Calculated properties

formula & space group & system & theory & result \\
\hline
SrGeAs2O8 & C2/m & on the lattice of BaGeAs2O8 & r2SCAN+D3(BJ) & average electronic part of the relative permittivity 3.064; n$_∞$ (orientational average) 1.750 \\
Y3MnAlS7 & P63 & - & DFT (r2SCAN) & volume 20.8 A^3/atom \\